Calculated properties

compound; symmetry; case; method; result
CaGa2P2; P63/mmc; N on P's site, in the growth that favours it most; r²SCAN with HSE06 band edges; formation energy with Fermi level in mid gap 1.23 eV
Zn₉Ni₂Au; P4/mmm; -; MACE-MPA-0 (machine-learned potential); "shear modulus (Hill average) 32.94 GPa; Young's modulus (Hill average) 89.28 GPa; elastic constant C11 136.7 GPa; elastic constant C12 89.33 GPa; elastic constant C13 87.51 GPa; elastic constant C33 124.3 GPa"
Ni₃CuBe₂; P4/mmm; -; r²SCAN; "unscreened plasma energy of free electrons 5.57 eV; lowest plasmon 16.48 eV; plasmonic quality −ε1/ε2 at 633 nm 0.50; sunlight absorbed by an opaque piece 34 %; daylight through a 10 nm film 25 %; width of hyperbolic range 0.00 eV"
RuCo₂Ni₂Al₅; Cm; (112̄0) face, 4.1 Å film; GGA-PBEsol; work function 4.79 eV
In₂Te₃ (indium(III) telluride); Cc; -; r²SCAN+rVV10 and r²SCAN; elastic constant (C46) 0.0 GPa
Hf₇Te₈; P4mm; -; r²SCAN+D4; volume 27.1 Å³ per atom
Pd6Cu5Ag; Cmmm; -; r²SCAN; resistivity times mean free path along worst axis 11.9 ×10⁻¹⁶ Ω m²
C₁₂H₁₆CuN₂O₈; P1̄; -; r²SCAN+rVV10; "gap slope with pressure -162 meV/GPa; computed gap slope with log volume 3.31 eV; computed least direct gap slope with log volume 3.31 eV; hydrostatic bulk modulus 20.4 GPa"
CaLaNi₆Pd₂B₂; P6/mmm; -; r²SCAN; "interband ε2 (0.5 eV) 56; interband ε2 (0.75 eV) 47; interband ε2 (1 eV) 46; interband ε2 (1.25 eV) 40; interband ε2 (1.5 eV) 27; interband ε2 (2 eV) 21"
AlSiS; R3̄m; -; r²SCAN+rVV10; "lowest optical phonon at the zone centre (negative if imaginary) 77.65 cm⁻¹; mean lattice thermal conductivity at 300 K 29.19 W/(m K); lattice thermal conductivity across the c axis at 300 K 42.05 W/(m K); mean lattice thermal conductivity at 300 K with a single isotope of each element 29.84 W/(m K)"
Cs₃PbHg₂Cl₉; P3̄m1; -; r²SCAN+rVV10; volume 31.2 Å³ per atom
MnZrSe₄; C2/m; -; r²SCAN+rVV10; "mean Bader charge (Mn) 1.16 e; mean Bader charge (Zr) 2.02 e; mean Bader charge (Se) -0.79 e"